DFT results

When Mg5Pt3 in I4/mcm is calculated with DFT-r2SCAN, the 450 nm reflectance is 54 %, the 550 nm reflectance is 55 %, the 633 nm reflectance is 64 % and the 650 nm reflectance is 67 %.
We ran DFT-r2SCAN on TaV2B in No. 63 and found that its 450 nm reflectance is 51 %, its 550 nm reflectance is 52 %, its 633 nm reflectance is 54 % and its 650 nm reflectance is 54 %.
We ran r2SCAN+rVV10 on Y2P in No. 166 and found that its 450 nm reflectance is 33 %, its 550 nm reflectance is 26 %, its 633 nm reflectance is 33 % and its 650 nm reflectance is 37 %.
When InGa9Sn2 in P4/mmm is calculated with DFT-r2SCAN, the 450 nm reflectance is 88 %, the 550 nm reflectance is 90 %, the 633 nm reflectance is 90 % and the 650 nm reflectance is 90 %.
When ScV2Ru3 in No. 123 is calculated with DFT-r2SCAN, the 450 nm reflectance is 65 %, the 550 nm reflectance is 66 %, the 633 nm reflectance is 62 % and the 650 nm reflectance is 62 %.
We ran DFT-r2SCAN on Ba2RhZn6 in No. 164 and found that its 450 nm reflectance is 56 %, its 550 nm reflectance is 55 %, its 633 nm reflectance is 57 % and its 650 nm reflectance is 58 %.
We ran r2SCAN+rVV10 on CaIn2Bi2 in Cmcm and found that its 450 nm reflectance is 67 %, its 550 nm reflectance is 71 %, its 633 nm reflectance is 73 % and its 650 nm reflectance is 72 %.
We ran DFT-r2SCAN on Sr5Pt2Ag in No. 140 and found that its 450 nm reflectance is 39 %, its 550 nm reflectance is 54 %, its 633 nm reflectance is 59 % and its 650 nm reflectance is 60 %.
When V2FeNi in P4/mmm is calculated with DFT-r2SCAN, the 450 nm reflectance is 53 %, the 550 nm reflectance is 52 %, the 633 nm reflectance is 53 % and the 650 nm reflectance is 54 %.
When TiCr2B2 in No. 139 is calculated with DFT-r2SCAN, the 450 nm reflectance is 58 %, the 550 nm reflectance is 57 %, the 633 nm reflectance is 59 % and the 650 nm reflectance is 59 %.
When Ti2AsTe6 in No. 12 is calculated with r2SCAN+rVV10, the 450 nm reflectance is 42 %, the 550 nm reflectance is 38 %, the 633 nm reflectance is 38 % and the 650 nm reflectance is 38 %.
We ran DFT-r2SCAN on Pt2Cu3Zn3 in No. 47 and found that its 450 nm reflectance is 50 %, its 550 nm reflectance is 59 %, its 633 nm reflectance is 69 % and its 650 nm reflectance is 70 %.
When WCo in P63/mmc is calculated with DFT-r2SCAN, the 450 nm reflectance is 59 %, the 550 nm reflectance is 56 %, the 633 nm reflectance is 58 % and the 650 nm reflectance is 59 %.
We ran DFT-r2SCAN on La2Pd6SiB in R-3m and found that its 450 nm reflectance is 43 %, its 550 nm reflectance is 50 %, its 633 nm reflectance is 47 % and its 650 nm reflectance is 47 %.
When Ba2RhO4 in No. 139 is calculated with DFT-r2SCAN, the 450 nm reflectance is 15 %, the 550 nm reflectance is 15 %, the 633 nm reflectance is 24 % and the 650 nm reflectance is 26 %.
We ran r2SCAN+rVV10 on Ca4Ru in No. 72 and found that its 450 nm reflectance is 51 %, its 550 nm reflectance is 55 %, its 633 nm reflectance is 58 % and its 650 nm reflectance is 57 %.
We ran DFT-r2SCAN on ZrCo2Zn in No. 123 and found that its 450 nm reflectance is 54 %, its 550 nm reflectance is 55 %, its 633 nm reflectance is 55 % and its 650 nm reflectance is 55 %.
When Fr2VI6 in No. 166 is calculated with r2SCAN+U+rVV10, the 450 nm reflectance is 16 %, the 550 nm reflectance is 14 %, the 633 nm reflectance is 10 % and the 650 nm reflectance is 10 %.
When Ni3In2Te2 in No. 166 is calculated with DFT-r2SCAN, the 450 nm reflectance is 53 %, the 550 nm reflectance is 48 %, the 633 nm reflectance is 47 % and the 650 nm reflectance is 47 %.
When ZnGa3 in P4/mmm is calculated with DFT-r2SCAN, the 450 nm reflectance is 90 %, the 550 nm reflectance is 88 %, the 633 nm reflectance is 89 % and the 650 nm reflectance is 89 %.
We ran DFT-r2SCAN on CaCu6Ga12 in No. 166 and found that its 450 nm reflectance is 77 %, its 550 nm reflectance is 79 %, its 633 nm reflectance is 80 % and its 650 nm reflectance is 80 %.
When Pt2Te3Se in No. 12 is calculated with r2SCAN+rVV10, the 450 nm reflectance is 62 %, the 550 nm reflectance is 60 %, the 633 nm reflectance is 59 % and the 650 nm reflectance is 59 %.
We ran DFT-r2SCAN on LaIrAl2 in R-3m and found that its 450 nm reflectance is 49 %, its 550 nm reflectance is 46 %, its 633 nm reflectance is 52 % and its 650 nm reflectance is 54 %.
When Sr3MgIn in No. 63 is calculated with DFT-r2SCAN, the 450 nm reflectance is 56 %, the 550 nm reflectance is 52 %, the 633 nm reflectance is 59 % and the 650 nm reflectance is 62 %.
We ran DFT-r2SCAN on Pd4AuAl in No. 12 and found that its 450 nm reflectance is 53 %, its 550 nm reflectance is 58 %, its 633 nm reflectance is 63 % and its 650 nm reflectance is 63 %.
When ZrNbMo in No. 74 is calculated with DFT-r2SCAN, the 450 nm reflectance is 61 %, the 550 nm reflectance is 65 %, the 633 nm reflectance is 64 % and the 650 nm reflectance is 64 %.
When CoGaGe2 in No. 63 is calculated with DFT-r2SCAN, the 450 nm reflectance is 56 %, the 550 nm reflectance is 55 %, the 633 nm reflectance is 55 % and the 650 nm reflectance is 55 %.
When NbPd12Zn3 in P4/mmm is calculated with DFT-r2SCAN, the 450 nm reflectance is 55 %, the 550 nm reflectance is 66 %, the 633 nm reflectance is 66 % and the 650 nm reflectance is 67 %.
We ran DFT-r2SCAN on Ca2MgPd3 in No. 166 and found that its 450 nm reflectance is 48 %, its 550 nm reflectance is 55 %, its 633 nm reflectance is 66 % and its 650 nm reflectance is 69 %.
We ran DFT-r2SCAN on GdCu2Zn3 in No. 191 and found that its 450 nm reflectance is 41 %, its 550 nm reflectance is 60 %, its 633 nm reflectance is 65 % and its 650 nm reflectance is 65 %.
We ran DFT-r2SCAN on Sc2In in No. 194 and found that its 450 nm reflectance is 43 %, its 550 nm reflectance is 47 %, its 633 nm reflectance is 49 % and its 650 nm reflectance is 50 %.
We ran DFT-r2SCAN on Mo6ZnSi in No. 200 and found that its 450 nm reflectance is 57 %, its 550 nm reflectance is 60 %, its 633 nm reflectance is 59 % and its 650 nm reflectance is 59 %.